r²SCAN predicts that gallium antimonate in I4_1md has an energy liberated by reaction with solid Al of 5.30 eV per Al atom and a first-step aluminum uptake by weight of starting material of 7.0 %.